Simulation summary

| Compound | Symmetry | Case | Functional | Remark | Result |
|---|---|---|---|---|---|
| ScCo₂IrB | P4/mmm | - | r²SCAN | - | bulk modulus K 174 GPa |
| Zr₃Ni₂Rh₂As₄ | Pm | - | r²SCAN | - | cell volume per atom 16.8 A^3/atom |
| Ca₂Y₂Pt₃ | R3̄m | - | r²SCAN | - | main component V_zz of the EFG tensor at Ca -1.90 ×10²¹ V/m²; electric field gradient asymmetry η at the calcium nucleus 0.00; magnitude of C_Q(Ca) 1.87 MHz; highest nuclear quadrupole resonance frequency of calcium 0.401 MHz; main component V_zz of the EFG tensor at Y 5.65 ×10²¹ V/m²; electric field gradient asymmetry η at the yttrium nucleus 0.00 |
| Ba2FeOsO6 | R-3m | - | r²SCAN+U | - | Fe local moment 3.84 μB |
| amorphous Y2O3 | - | F on O's site | HSE06 | this method failed its lab check; a learned potential made the glass; the carrier often lies away from the defect | standard deviation of the (+1/0) charge transition level above the VBM across sites 0.15 eV; standard deviation of the (0/-1) charge transition level above the VBM across sites 0.21 eV; standard deviation of the (+1/-1) charge transition level above the VBM across sites 0.16 eV |
| L12 AlPt₃ | - | - | PET-OMat-S (machine-learned potential) | - | lowest zone-centre optic mode frequency (negative when imaginary) 96.16 cm-1 |
| Y2Co3RuSi2Ge2 | Pmm2 | 1 + 1 superlattice | PBEsol | - | density of states within about 0.4 eV of the Fermi energy 0.627 states/eV per atom; spin polarization near the Fermi level 4.38 % |
| lapieite (CuNiSbS₃) | - | magnesium on the copper site (MgCu), growth conditions most conducive to defect formation | r²SCAN with HSE06 band edges | - | defect formation energy of the +1 charge state for E_F at the valence band edge 0.02 eV; defect formation energy of the 0 charge state for E_F at the valence band edge 1.43 eV |
| Hf₂PSe₂ | R3̄m | - | r²SCAN+rVV10 | - | strain ε of the layer when freed from the bulk 0.0 %; interlayer spacing in the crystal 9.24 angstrom; shortest interlayer contact 3.73 angstrom |
| SrMgAgZn | R3m | neutral antisite magnesium on the silver sublattice (MgAg), 32-atom simulation cell | WC | - | density of states within about 0.4 eV of the Fermi energy 0.547 states/eV per atom |
| K2FeIO6 | Fm-3m | - | r²SCAN + SOC | - | magnetocrystalline anisotropy energy per unit volume -0.31 MJ/m³; magneto-crystalline anisotropy energy E_MCA -0.23 meV per magnetic atom |
| Pd5CuAu6 | Cmmm | - | r²SCAN | - | formation energy -0.09 eV atom⁻¹ |
| Cs₂Ni₃Se₄ | Fmmm | - | HSE06 + SOC | - | Seebeck coefficient at zero doping and 900 K with 1/τ(E) ∝ DOS(E) 383 uV/K |
| (010)-oriented CsGaHf₂O₆ surface | Immm | - | r²SCAN | - | valence band maximum below the vacuum level 3.63 eV |
| amorphous Ge30As7S35Te28 | - | - | r²SCAN+rVV10 | a learned potential made the glass | ⟨Z*⟩ of As 0.88 e; ⟨Z*⟩ of Ge 2.35 e; ⟨Z*⟩ of S -1.70 e; ⟨Z*⟩ of Te -0.65 e |
| Zr8NbBi2 | C2/m | - | r²SCAN | - | Fermi-level density of states 0.83 per eV per atom |
| FrBaAsSe4 | P21/m | - | r²SCAN+rVV10 | - | cell volume per atom 34.2 A^3/atom |
| BaSnAs | P4/nmm | - | r²SCAN+rVV10 | - | ⟨V_Bader⟩(Ba) 28.1 Å³; ⟨V_Bader⟩(Sn) 34.5 Å³; ⟨V_Bader⟩(As) 38.6 Å³ |
| Ge(SeO₃)₂ | P2₁/c | missing germanium atom (VGe), growth conditions most conducive to defect formation | r²SCAN with HSE06 band edges | - | ΔH_f (E_F = E_VBM + E_g/2) 5.32 eV |
| BaB₂Se₄ | Cc | small electron polaron | r²SCAN+rVV10 | - | E_trap 0.01 eV; level position below the CBM 0.63 eV; structural distortion energy ΔE_dist 0.62 eV; hopping barrier 0.01 eV |
| C4H9Br2NO2 | P212121 | - | r²SCAN+rVV10 | - | effective mass of electrons 7.30 m0 |
| chalcopyrite-type CuPN₂ | - | - | r²SCAN | - | rms vibrational amplitude of copper along a single axis at T = 298 K 0.091 angstrom; rms vibrational amplitude of phosphorus along a single axis at T = 298 K 0.052 angstrom; rms vibrational amplitude of nitrogen along a single axis at T = 298 K 0.063 angstrom |
| CuCdGaS₃ | Cm | - | r²SCAN | - | max. phonon frequency 389 cm-1; maximum longitudinal phonon frequency at the Gamma point 389 cm-1; DOS-weighted average phonon frequency ω_av 199 cm-1; Debye temperature Θ_D based on the mean phonon frequency ⟨ω⟩ 381 K; width of the largest phonon bandgap 62 cm-1; zero-point energy 37.0 meV/atom |
| K₃IrCl₆ | P2₁/c | - | r²SCAN+rVV10 | - | cell volume per atom 25.7 A^3/atom |